According to DFT (PBE), rock-salt chromium mononitride (remark: not the ground state; doubtful) has a unit cell volume (Z = 4) of 71.22 Å³.

According to DFT-LDA, tetragonal LaY2HfO [P4/mmm] has a unit cell volume (Z = 1) of 109.3 Å³.

According to GFN1-xTB (tight binding), trigonal NbWSSe3 [P3m1] (remark: doubtful: it relaxed to a cell whose proportions differ from the given one's by over 8%) has a unit cell volume of 107.0 Å³ and a number of atoms in the cell of 6.

At the HSEsol level, monoclinic BaPbSe2 [P21/c] shows a unit cell volume of 531.0 Å³ and a number of atoms in the cell of 16.